Computed values

formula & symmetry & case & method & result \\
\hline
Y$_{3}$GaO$_{6}$ & Cmc2$_{1}$ & O 1s level & HSE06 & binding energy with respect to the top of the valence band 526.43 eV \\
lithiowodginite (LiTa$_{3}$O$_{8}$) & - & Li 1s level, reference: lithium, in space group 229 & r2SCAN & binding energy with respect to the top of the valence band 52.84 eV; BE shift -1.86 eV; ΔBE (initial-state contribution) -4.39 eV; final-state contribution to the core-level shift 2.52 eV \\
orthorhombic BaCu$_{2}$S$_{2}$ & - & Ba 3d5/2 level & HSE06 & binding energy with respect to the top of the valence band 775.32 eV \\
orthorhombic MgGeN2 & Pna21 & Ge 3d5/2 core level & HSE06 & binding energy with respect to the top of the valence band 28.29 eV \\
ordered CuGaSe$_{1.5}$S$_{0.5}$ & C2 & Cu 2p3/2 level & HSE06 & binding energy with respect to the top of the valence band 929.64 eV \\
weberite-type La$_{3}$TaO$_{7}$ & - & Ta 4f level, reference: tantalum, in space group 229 & r2SCAN & binding energy with respect to the top of the valence band 23.49 eV; BE shift 1.89 eV; ΔBE (initial-state contribution) 0.07 eV; final-state contribution to the core-level shift 1.82 eV \\
LaTaO$_{4}$ & Pbca & Ta 4f level, reference: tantalum, in space group 229 & r2SCAN & binding energy with respect to the top of the valence band 23.43 eV; BE shift 1.83 eV; ΔBE (initial-state contribution) -0.01 eV; final-state contribution to the core-level shift 1.84 eV \\
Bi2Si3O9 & P63/m & O 1s core level & HSE06 & binding energy with respect to the top of the valence band 527.90 eV \\
BiInO3 & Pna21 & In 3d core level, reference: indium, in space group 139 & r2SCAN & binding energy with respect to the top of the valence band 442.87 eV; BE shift -1.03 eV; ΔBE (initial-state contribution) -2.53 eV; final-state contribution to the core-level shift 1.50 eV \\
SrBi$_{2}$Ta$_{2}$O$_{9}$ & I4/mmm & Ta 4f7/2 level & HSE06 & binding energy with respect to the top of the valence band 22.66 eV \\
CsCrCl3 & C2/c & Cl 2p core level, reference: BiOCl, in space group 129 & r2SCAN & binding energy with respect to the top of the valence band 198.48 eV; BE shift 2.98 eV; ΔBE (initial-state contribution) 2.43 eV; final-state contribution to the core-level shift 0.54 eV \\
1T-ZrS$_{2}$ & - & Zr 3d level, reference: zirconium, in space group 194 & r2SCAN & binding energy with respect to the top of the valence band 180.32 eV; BE shift 1.52 eV; ΔBE (initial-state contribution) 0.45 eV; final-state contribution to the core-level shift 1.07 eV \\
orthorhombic inverse perovskite Ca$_{3}$GeO & Pnma & Ca 2p3/2 level & HSE06 & binding energy with respect to the top of the valence band 345.28 eV \\
stannite Cu$_{2}$HgSiTe$_{4}$ & - & Si 2p level, reference: silicon, in space group 227 & r2SCAN & binding energy with respect to the top of the valence band 100.40 eV; BE shift 1.61 eV; ΔBE (initial-state contribution) 1.90 eV; final-state contribution to the core-level shift -0.30 eV \\
monoclinic Cu$_{2}$SiS$_{3}$ & - & Si 2p3/2 level & HSE06 & binding energy with respect to the top of the valence band 100.93 eV \\
In4AsP3 & P-43m & P 2p core level, reference: CoP, in space group 62 & r2SCAN & binding energy with respect to the top of the valence band 127.68 eV; BE shift -1.82 eV; ΔBE (initial-state contribution) -2.09 eV; final-state contribution to the core-level shift 0.28 eV \\
AgMg$_{2}$GaTe$_{4}$ & I$\bar{4}$2m & Ga 2p level, reference: gallium, in space group 64 & r2SCAN & binding energy with respect to the top of the valence band 1116.86 eV; BE shift 0.46 eV; ΔBE (initial-state contribution) -0.31 eV; final-state contribution to the core-level shift 0.77 eV \\
GdInO3 & P63cm & In 3d core level, reference: indium, in space group 139 & r2SCAN & binding energy with respect to the top of the valence band 442.67 eV; BE shift -1.23 eV; ΔBE (initial-state contribution) -2.85 eV; final-state contribution to the core-level shift 1.62 eV \\
α-PbO2-type SnO2 & Pbcn & O 1s core level & HSE06 & binding energy with respect to the top of the valence band 526.55 eV \\